Calculated properties

1. hexagonal O6 Ta2 Tl3 [P6<sub>3</sub>/mcm]: r²SCAN+rVV10 cell volume (Z = 2) 376.6 Å³